When Ca3LaH8 [Pm-3m] is calculated with r2SCAN, the volume of the conventional unit cell (Z = 1) is 164.8 Å³. When Y2NiGa [P4/mmm] is calculated with LDA, the conventional cell volume is 78.34 Å³ and the number of formula units Z is 1. When triclinic Au5SbS4 [P-1] is calculated with r2SCAN, the unit-cell volume is 222.4 Å³ and the number of formula units Z is 1. When Ti2PtNiCu2Al2 [P-4m2] is calculated with SevenNet-l3i5 (machine-learned potential), the unit-cell volume is 109.3 Å³, the number of atoms in the cell is 8 and the volume per atom is 13.66 Å³. We ran MACE-MPA-0 (machine-learned potential) on rhombohedral Co5Pd3 [R3m] and found that its unit cell volume (hexagonal axes, Z = 3) is 308.4 Å³. When hexagonal Pt2Si3 [P63/mmc] is calculated with PET-OMAD-S (machine-learned potential), the volume of the conventional unit cell (10 atoms) is 158.0 Å³. When rhombohedral Bi2InTe3 [R-3m] is calculated with r2SCAN+rVV10, the unit cell volume (hexagonal axes, Z = 6) is 1299 Å³. We ran r2SCANh on Bi4Ge5HO14(BO3) [P1] and found that its unit-cell volume is 412.2 Å³, its number of atoms in the cell is 28 and its volume per atom is 14.72 Å³. When orthorhombic Pb3HfSn2S9 [Cmmm] is calculated with PBEsol, the volume of the unit cell (30 atoms) is 744.5 Å³ and the volume per atom is 24.82 Å³. When rhombohedral ScNaS2 [R-3m] is calculated with MS-PBEl, the unit cell volume (hexagonal axes, Z = 3) is 247.8 Å³. When tetragonal lanthanum sulfide (La2S3) [I-42d] is calculated with r2SCAN+rVV10, the unit cell volume is 1994 Å³ and the number of atoms in the cell is 80. When monoclinic Mg2CdZnTe2O2 [Pm] is calculated with r2SCAN, the unit cell volume is 159.6 Å³ and the number of atoms in the cell is 8.